Within r²SCAN, CaNiZn (space group Pnma, orthorhombic) is found to have a real dielectric function ε_1(633 nm) of -11 and an ε_2 at 633 nm of 19. Ca₂Co₁₂P₇ (space group P-6, hexagonal) was studied in r²SCAN, where its real dielectric function ε_1(633 nm) equals 2.2 and its ε_2 at 633 nm equals 23.